Calculated properties

Compound	Symmetry	Method	R at λ = 450 nm [%]	R at λ = 550 nm [%]	R at λ = 633 nm [%]	R at λ = 650 nm [%]
BaNi2In3	Cmcm, no. 63	r2SCAN	51	48	50	50
Y2Pt3Al4Ge	P-4m2, no. 115	r2SCAN	48	57	61	61
Sc2IrAg	Fm-3m, no. 225	r2SCAN	34	41	52	52
CaMgAu5	I-4m2, no. 119	r2SCAN	55	72	70	70
La2CoAu	Amm2, no. 38	r2SCAN	52	55	61	61
La3ZrIn12	P4/mmm, no. 123	r2SCAN	65	69	69	69
Ba2MgIn3Ge4	P-4m2, no. 115	r2SCAN	56	52	49	49
Sn6SeS5	C2/m	r2SCAN+rVV10	61	57	55	54